DFT results

Q: What does DFT (PBEsol) give for cubic Mn$_2$OsSi (F-43m) (remark: not the ground state)?
A: The elastic Debye temperature is 502.2 K.

Q: What does r2SCAN meta-GGA give for Ba4ZrO6 (R-3c) (at 300 K)?
A: The lattice thermal conductivity is 2.1 W/(m K), the isotopically pure lattice thermal conductivity is 2.1 W/(m K), the lattice thermal conductivity in 100 nm grains is 1.7 W/(m K), the lattice thermal diffusivity is 1.0 mm²/s, the isochoric heat capacity is 1.99 MJ/(m³ K) and the heat capacity weighted anharmonic linewidth percent of frequency is 3.3.

Task: estimate the r²SCAN+rVV10 result for rhombohedral CaPuCl$_6$ (R-3).
Answer: nearest neighbours (Pu–Cl) 2.60 Å and nearest neighbours (Ca–Cl) 2.73 Å

Q: What does r²SCAN+rVV10 give for orthorhombic germanous oxide (Pmn2$_1$) (at a temperature of 300 K)?
A: The lattice thermal conductivity is 13 W/(m K), the isotopically pure lattice thermal conductivity is 14 W/(m K), the lattice thermal conductivity in 100 nm grains is 8.0 W/(m K), the lattice thermal diffusivity is 6.0 mm²/s, the isochoric heat capacity is 2.23 MJ/(m³ K) and the heat capacity weighted anharmonic linewidth percent of frequency is 2.0.

Q: What does GLLB-SC give for tetragonal titanium disulphide (I-42d) (remark: doubtful)?
A: The hole mass (harmonic mean over directions) is 2.332 m_e.

Task: estimate the r²SCAN+U result for NiCo2F6 (P42/mnm).
Answer: gap slope with pressure -13.9 meV/GPa, calculated gap slope with log volume 1.64 eV, calculated least direct gap slope with log volume 1.53 eV, log moment slope with log volume 0.06 and hydrostatic bulk modulus 118 GPa

Q: What does r2SCAN meta-GGA give for KScNb6Cl18 (R3)?
A: The energy above hull is 0.0 meV/atom, the cohesive energy is 4.33 eV/atom and the density is 3.38 g/cm³.

Q: What does an optimally tuned hybrid with spin-orbit coupling give for LaRhO3 (Pnma) (on the r2SCAN structure)?
A: The calculated least direct gap is 1.41 eV.
In the lab, LaRhO3 (Pnma) shows a band gap of 1.35 eV.